First-principles data

InCu2O4 (I41/a) by r2SCAN+rVV10 -> total spin moment per formula unit 0.00 μB
FeFr2F6 (I4/mmm) by r2SCAN+U -> total spin moment per formula unit 4.00 μB
ThBe2Te4 (Cccm) by r2SCAN -> total spin moment per formula unit 0.00 μB
Fe2CuF6 (P42/mnm) by PBE+U -> total spin moment per formula unit 0.00 μB
MoNbC (Fdd2) by r2SCAN+rVV10 -> total spin moment per formula unit 0.00 μB
barium zirconate (Pm-3m) by r2SCANh -> total spin moment per formula unit 0.00 μB
Mn4O7F (Pc) by r2SCAN+U -> total spin moment per formula unit 13.00 μB
EuZnGeS4 (Fddd) by revPBE (remark: in its own antiferromagnetic order) -> total spin moment per formula unit 0.00 μB